1. CsCl-type rhodium aluminide, Nb atom occupying an Al lattice site (Nb_{Al}), 1-in-16 replacement: r²SCAN lattice constant a 2.996 Å, mean distance from the doped site to its 8 nearest neighbours 2.615 Å, change in volume per atom 1.853 %